First-principles data

- CoNd2O14S2Te2 (space group P-1): r²SCAN+U site moments without 4f moments (Co) 2.62 μB
- GePrSc (space group I4/mmm): r²SCAN site moments without 4f moments (Pr) 0.26 μB, site moments without 4f moments (Sc) 0.24 μB, site moments without 4f moments (Ge) -0.06 μB
- AlTb3 (space group Pm-3m): r²SCAN site moments without 4f moments (Tb) 0.16 μB
- Si4Tb2Ti3 (space group P4_12_12): r²SCAN site moments without 4f moments (Tb) 0.04 μB